1. C₁₀H₁₈Cl₄CuN₄ (P1̄): r²SCAN+rVV10 electrons per atom (filled shells, C 2p) 2.9, band centre from the valence band top (filled shells, C 2p) -4.96 eV, electrons per atom (filled shells, Cl 3p) 5.6, band centre from the valence band top (filled shells, Cl 3p) -1.58 eV